CdZn2Te3 [Cc] by r²SCAN+rVV10 and r²SCAN (remark: signs depend on the cell's orientation) => piezoelectric constant d11 -0.2 pC/N, piezoelectric constant d12 0.2 pC/N, piezoelectric constant d13 0.1 pC/N, piezoelectric constant d15 0.1 pC/N, piezoelectric constant d24 -0.3 pC/N, piezoelectric constant d26 0.5 pC/N
BaAlGeH [P3m1, No. 156] by DFT (r2SCAN) (remark: signs depend on the cell's orientation) => piezoelectric constant d15 3.0 pC/N, piezoelectric constant d22 1.1 pC/N, piezoelectric constant d31 -1.4 pC/N, piezoelectric constant d33 -3.0 pC/N
Mg2TeS [P3m1, No. 156] by r²SCAN+rVV10 and r²SCAN (remark: signs depend on the cell's orientation) => piezoelectric constant d15 11.6 pC/N, piezoelectric constant d22 -4.3 pC/N, piezoelectric constant d31 5.0 pC/N, piezoelectric constant d33 -12.2 pC/N
MgBeTe2 [I-42d, No. 122] by r²SCAN+rVV10 and r²SCAN (remark: signs depend on the cell's orientation) => piezoelectric constant d14 0.5 pC/N, piezoelectric constant d36 2.8 pC/N
Tl2HgGeTe4 [I-42m] by r²SCAN+rVV10 and r²SCAN (remark: signs depend on the cell's orientation) => piezoelectric constant d14 30.6 pC/N, piezoelectric constant d36 28.5 pC/N
SrLaPS [R3m] by r²SCAN+rVV10 and r²SCAN (remark: signs depend on the cell's orientation) => piezoelectric constant d15 -4.1 pC/N, piezoelectric constant d22 1.3 pC/N, piezoelectric constant d31 -0.1 pC/N, piezoelectric constant d33 0.1 pC/N
HgCdS2 [Pna2_1, No. 33] by r²SCAN+rVV10 and r²SCAN (remark: signs depend on the cell's orientation) => piezoelectric constant d15 25.1 pC/N, piezoelectric constant d24 22.9 pC/N, piezoelectric constant d31 7.6 pC/N, piezoelectric constant d32 7.8 pC/N, piezoelectric constant d33 -14.4 pC/N
langasite-type Ba3Co3(TeO6)(PO4)2 by r²SCAN+U and HSE06 (remark: signs depend on the cell's orientation) => piezoelectric constant d11 -8.9 pC/N, piezoelectric constant d14 4.7 pC/N
AlSiAsS [P3m1] by r²SCAN+rVV10 and r²SCAN (remark: signs depend on the cell's orientation) => piezoelectric constant d15 6.2 pC/N, piezoelectric constant d22 0.1 pC/N, piezoelectric constant d31 -0.4 pC/N, piezoelectric constant d33 4.0 pC/N
Li3P7 [P2_12_12_1, No. 19] by DFT (r2SCAN) (remark: signs depend on the cell's orientation) => piezoelectric constant d14 8.2 pC/N, piezoelectric constant d25 10.2 pC/N, piezoelectric constant d36 7.4 pC/N
MgHg2Se3 [Imm2, No. 44] by r²SCAN+rVV10 and r²SCAN (remark: signs depend on the cell's orientation) => piezoelectric constant d15 -15.4 pC/N, piezoelectric constant d24 15.4 pC/N, piezoelectric constant d31 -10.8 pC/N, piezoelectric constant d32 5.6 pC/N, piezoelectric constant d33 5.4 pC/N
CuCr4VSe8 [F-43m, No. 216] by r²SCAN and HSE06 (remark: signs depend on the cell's orientation) => piezoelectric constant d14 2.4 pC/N